First-principles data

Calculations on orthorhombic holmium orthocobaltite with r2SCAN+U yield a hole eff. mass (a direction) of 5.0 m₀, a hole eff. mass (b direction) of 5.6 m₀ and a hole eff. mass (c direction) of 9.1 m₀. Calculations on Ba3CoRu2O9 (space group P-3m1) with r2SCAN+U yield a hole eff. mass (ab plane) of 3.8 m₀ and a hole eff. mass (c direction) of 24 m₀. Calculations on Li2CaHfF8 (space group I-4) with DFT (r2SCAN) yield a hole eff. mass (ab plane) of 21 m₀ and a hole eff. mass (c direction) of 4.7 m₀. Calculations on Rb2FeSe2 (space group Ibam) with r2SCAN+rVV10 yield a hole eff. mass (c direction) of 14 m₀ and a hole eff. mass (a direction) of 39 m₀. Calculations on C7H11LaN10O6 (space group I212121) with r2SCAN+rVV10 yield a hole eff. mass (b direction) of 8.3 m₀, a hole eff. mass (a direction) of 8.6 m₀ and a hole eff. mass (c direction) of 8.9 m₀. With DFT (r2SCAN), we obtain for Na2SbO(OH)5 (space group P-1) a hole eff. mass (25° from bc-plane normal) of 10 m₀ and a m*_h (16° off [110]) of 14 m₀. Calculations on C16H28Cl2N4PdS2 (space group P-1) with r2SCAN+rVV10 yield a m_h* (11° from b*) of 6.5 m₀ and a m* of holes at 10° from the a-axis of 9.2 m₀. With DFT (r2SCAN), we obtain for Na3SmY2S6 (space group C2/m) a hole eff. mass (b direction) of 1.1 m₀, a hole eff. mass (a direction) of 1.1 m₀ and a m_h* (⊥ ab plane) of 1.6 m₀. With DFT (r2SCAN), we obtain for Ba2Mn2OSe2F2 (space group I4/mmm) a hole eff. mass (ab plane) of 1.7 m₀. Calculations on CaMnTi(PO4)3 (space group Cc) with r2SCAN+U yield a hole eff. mass (3° from bc-plane normal) of 1.5 m₀, a hole mass 3° off the c-axis of 2.5 m₀ and a hole eff. mass (b direction) of 3.2 m₀. Calculations on Ca5GaBr5 (space group C2/m) with r2SCAN+rVV10 yield a hole eff. mass (b direction) of 1.0 m₀, a hole eff. mass (13° from bc-plane normal) of 1.6 m₀ and a hole mass 13° off the c-axis of 2.3 m₀. With DFT (r2SCAN), we obtain for Zn2In2O5 (space group P63/mmc) a hole eff. mass (ab plane) of 2.2 m₀ and a hole eff. mass (c direction) of 12 m₀. With DFT (r2SCAN), we obtain for MgCd2(PO4)2 (space group P-1) a m*_h (4° off [1−11]) of 2.6 m₀, a m*_h (6° off [1−1−1]) of 6.3 m₀ and a m*_h (17° off [110]) of 13 m₀. Calculations on C11H9ClN4O4 (space group P-1) with r2SCAN+rVV10 yield an effective mass of holes at 6° to the b-axis of 6.0 m₀ and a m* of holes at 17° from the a-axis of 21 m₀. Calculations on Nd2B6O10(OH)4·H2O (space group C2/c) with r2SCAN+rVV10 yield a hole eff. mass (b direction) of 4.8 m₀ and a hole eff. mass (c direction) of 9.1 m₀. With DFT (r2SCAN), we obtain for Cs2CaH2F2 (space group I4/mmm) a hole eff. mass (ab plane) of 1.1 m₀.